First-principles data

amorphous TiO2, interstitial Fe by HSE06 (remark: this method missed its lab check; a learned potential made the glass) -> trap level σ over sites (vertical transition +4 → +3, energies from Ev) 0.24 eV, trap level σ over sites (vertical transition +3 → +2, energies from Ev) 0.22 eV, trap level σ over sites (vertical transition +2 → +3, energies from Ev) 0.22 eV
melt-quenched amorphous Ta–O (28.6 at.% Ta and 71.4 at.% O), interstitial B atom (B_i) by HSE06 (remark: this method missed its lab check; a learned potential made the glass) -> trap level σ over sites (vertical transition +2 → +3, energies from Ev) 0.24 eV, trap level σ over sites (vertical transition +1 → +2, energies from Ev) 0.54 eV
amorphous HfO2, interstitial Ag by HSE06 (remark: this method missed its lab check; a learned potential made the glass; only 2 of 6 sites gave a value) -> trap level σ over sites (vertical transition +2 → +3, energies from Ev) 0.04 eV
melt-quenched amorphous Si–O (33.3 at.% Si and 66.7 at.% O), As substitutional on Si (AsSi) by HSE06 (remark: this method missed its lab check; a learned potential made the glass; HSE06 spreads holes too much in silica) -> trap level σ over sites (vertical transition +1 → 0, energies from Ev) 0.22 eV, trap level σ over sites (vertical transition 0 → +1, energies from Ev) 0.18 eV, trap level σ over sites (vertical transition 0 → -1, energies from Ev) 0.21 eV, trap level σ over sites (vertical transition -1 → 0, energies from Ev) 0.56 eV